Calculated properties

[r²SCAN] Cd2Sn2SiO8 (C2/m): conventional cell volume = 335.2 Å³, number of atoms in the cell = 26
[r²SCAN+rVV10] Cr₅O₉Cl₆ (R3): conventional cell volume (hexagonal axes) = 1197 Å³, number of formula units Z = 3
[PET-MAD-S 1.6 (machine-learned potential)] HgCd₂SSe₂ (P3m1): unit-cell volume = 167.7 Å³, number of atoms in the cell = 6
[r²SCAN+rVV10] CuAl2SiTe6 (P1): conventional cell volume (20 atoms) = 613.4 Å³, volume per atom = 30.67 Å³
[r²SCAN+U] Ca₂Ni₃F₁₂ (R3̄): unit cell volume (hexagonal axes, 51 atoms) = 649.7 Å³
[GGA-PBEsol] chalcopyrite CuBS₂: volume of the conventional unit cell = 220.4 Å³, number of atoms in the cell = 16, volume per atom = 13.78 Å³
[SevenNet-0 (machine-learned potential)] CuGePS (R3m): unit cell volume (hexagonal axes) = 231.2 Å³, number of atoms in the cell = 12
[r²SCAN] EuPb (P4/mmm): volume of the unit cell = 62.48 Å³, number of formula units Z = 1, volume per atom = 31.24 Å³
[GGA-PBEsol] Rb₂NbO₃F (Cm): unit-cell volume = 229.3 Å³, number of formula units Z = 2
[r²SCAN] LiSiON (Pca21): cell volume V (Z = 4) = 156.3 Å³
[r²SCANh] Zn₂₃SnMo₈N₃₂ (Cm): conventional cell volume = 1568 Å³, number of formula units Z = 2, volume per atom = 12.25 Å³
[GGA-PBE] Co₂Ni₄P₃ (Amm2): unit-cell volume = 196.4 Å³, number of atoms in the cell = 18
[MACE-MPA-0 (machine-learned potential)] Ca₂PbSb₂ (Immm): cell volume (Z = 2) = 306.6 Å³
[r²SCAN+SOC] CsTlTiCl₅Br (Imm2): volume of the unit cell (Z = 2) = 532.1 Å³
[r²SCAN+rVV10] Sc₆Ni₃Bi₄ (P4̄m2): cell volume (13 atoms) = 271.8 Å³
[r²SCAN+U] Co-Cl boracite (Co₃B₇O₁₃Cl) (R3c): unit cell volume (hexagonal axes) = 1331 Å³, number of atoms in the cell = 144
[HSE] LiLu₃O₅ (C2): unit cell volume = 941.0 Å³, number of formula units Z = 8, volume per atom = 13.07 Å³
[GGA-PBE] Ba₂Rh (Fm3̄m): unit-cell volume (12 atoms) = 433.0 Å³
[SevenNet-0+D3(BJ) (machine-learned potential)] CaIrO3-type Ga₂O₃ (Cmcm): unit cell volume = 187.9 Å³, number of formula units Z = 4
[r²SCAN+rVV10] Cs₂CoNbS₄ (P1̄): unit cell volume (Z = 4) = 960.6 Å³, volume per atom = 30.02 Å³
[MACE-MPA-0 (machine-learned potential)] B₂AlN₃ (P3m1): volume of the unit cell = 89.16 Å³, number of formula units Z = 2
[PET-MAD-S 1.6 (machine-learned potential)] MoWS₆ (C2/m): volume of the unit cell = 304.0 Å³, number of formula units Z = 2, volume per atom = 19.00 Å³
[PBE+D3(BJ)] berndtite (SnS₂) (P3̄m1): cell volume V (3 atoms) = 67.54 Å³
[PBE+U] V7HgO12 (C2/m): volume of the conventional unit cell = 435.2 Å³, number of formula units Z = 2